When Sn3Pb3SeSTe4 (Pm) (SL with (m, n) = (1, 1)) is calculated with r²SCAN, the volume is 32.0 Å³/atom.
We ran DD-RSH-CAM on H_{i} in calcium tungstate (I4_1/a) and found that its transition level above valence band (+1/0) is 4.96 eV, its transition level below conduction band (+1/0) is 2.38 eV, its transition level above valence band (0/-1) is 5.79 eV and its transition level below conduction band (0/-1) is 1.55 eV.
When PdFeOTe (P4/nmm) is calculated with PBEsol, the volume is 15.5 Å³/atom.
When Ga4S4SeTe (C2/m) is calculated with PBEsol, the volume is 19.2 Å³/atom.
When Te vacancy in CaAgSbTe3 (P21/m) (site 2e at 0.74 0.25 0.99, in the growth that favours it most) is calculated with r²SCAN+rVV10 with HSE06 band edges (remark: further charges may be stable), the formation energy with Fermi level in mid gap is 1.62 eV.
When BaRhIn4 (Pmma) is calculated with r²SCAN, the reflectance (450 nm) is 55 %, the reflectance (550 nm) is 61 %, the reflectance (633 nm) is 60 % and the reflectance (650 nm) is 60 %.
We ran PBEsol on the (100) surface of ScCoNiGe2 (I-4m2) (5.7 Å film) and found that its work function is 4.18 eV.
When Cs8OI3Br3 (R-3m) is calculated with r²SCAN+rVV10, the formation energy is -1.73 eV/atom.
When I substituting for Cl in Tl2InTiCl6 (R-3) (1 in 18) is calculated with HISS (remark: doubtful), the computed widest gap near the Fermi level is 3.370 eV.
When Sc4BiAs2 (P21/m) is calculated with PBEsol, the density of states within about 0.4 eV of the Fermi level is 0.640 states/eV per atom.
When K3TlU2Te6 (C2/m) is calculated with r²SCAN+rVV10, the hole mass (at 3° from c) is 1.2 m_e, the hole mass (along b) is 2.1 m_e and the hole mass (at 3° from the normal to the bc plane) is 19 m_e.
We ran r²SCAN on BaAg2TiS4 (I222) and found that its energy above hull is 2 meV/atom, its cohesive energy is 4.30 eV/atom and its density is 4.54 g/cm³.
We ran HSE06 + SOC on positive charge carriers (holes) in huttonite (thorium silicate) and found that its Seebeck coefficient at 300 K (doping 1e+18 per cm³) is 628 μV/K, its Seebeck coefficient at 300 K (doping 1e+19 per cm³) is 430 μV/K, its Seebeck coefficient at 300 K (doping 1e+20 per cm³) is 237 μV/K and its Seebeck coefficient at 300 K (doping 1e+21 per cm³) is 75 μV/K.
When AgCu2AuSn2 (I4mm) is calculated with HSE06, the formation energy is -0.02 eV/atom.
When Sn on Mg's site in MgSn2O3 (Pnma) (in the growth that favours it most) is calculated with r²SCAN with HSE06 band edges, the formation energy with Fermi level at valence band top (charge 0) is 1.36 eV, the formation energy with Fermi level at valence band top (charge -1) is 3.30 eV, the formation energy with Fermi level at valence band top (charge -2) is 4.51 eV, the formation energy with Fermi level at valence band top (charge -3) is 6.50 eV and the formation energy with Fermi level at valence band top (charge -4) is 8.60 eV.
When a neutral Ba vacancy in Ba3FeN3 (P63/m) (Ba-rich) is calculated with r²SCAN, the formation energy is 2.44 eV.
When K2BaUTe4 (P2/m) is calculated with r²SCAN+rVV10, the largest spin moment within a sphere is 2.19 μB.
When RbNiIrCl6 (P312) is calculated with r²SCAN+U+rVV10, the effective density of valence states at 300 K is 7.1e+20 per cm³, the distance to the next valence band of its spin is 0.01 eV and the distance to the valence top of the other spin is 0.01 eV.
We ran PBEsol on MgHgTe2 (C2/m) (remark: doubtful) and found that its lattice constant a is 7.861 Å and its lattice constant c is 7.036 Å.
When Ni on V's site in AlVO4 (C2/m) (in the growth that favours it most) is calculated with r²SCAN with HSE06 band edges (remark: further charges may be stable), the formation energy with Fermi level in mid gap is 4.09 eV.
When RhTiTe4 (C2/m) is calculated with r²SCAN+rVV10, the wavelength (dip in reflectance) is 520 nm and the reflectance (dip in reflectance) is 42 %.
We ran r²SCAN on RhIrZnGe (F-43m) and found that its electrons per atom (filled shells, Ge 4s) is 1.4, its band centre from the Fermi level (filled shells, Ge 4s) is -10.47 eV, its electrons per atom (filled shells, Ge 4p) is 2.9 and its band centre from the Fermi level (filled shells, Ge 4p) is -5.59 eV.
When HfCoZn3 (P21/m) is calculated with r²SCAN, the bulk modulus is 121 GPa.
When a (100) thin film of SrMgAg (film thickness ~8 Å, plane indexed on the ordered lattice, Au replacing the outermost Ag atoms) is calculated with PBEsol, the mean distance to the nearest neighbour is 2.869 Å, the height between the outermost atoms is 7.458 Å and the distance from a replaced site to the nearest atom of the rest of the film is 2.652 Å.